DFT results

beta-nickel(II) oxalate (at T = 300 K) was studied in r2SCAN+U, where its median velocity of phonons carrying heat along the worst-conducting direction equals 2.5 km s⁻¹ and its median relaxation time of heat-carrying phonons along the lowest-κ direction equals 7.5 ps.
Within r2SCAN+rVV10, rhombohedral HfP2Se6 (R3) (at T = 300 K) is found to have a median group velocity v_g of the heat carriers in the direction of maximum thermal conductivity of 1.5 km s⁻¹ and a median phonon scattering time for heat-carrying modes in the direction of best heat conduction of 22 ps.
Within r2SCAN+rVV10, orthorhombic ZrSiTe4 (Cmc21) (at T = 600 K) is found to have a median velocity of phonons carrying heat along the worst-conducting direction of 1.2 km s⁻¹ and a median relaxation time of heat-carrying phonons along the lowest-κ direction of 41 ps.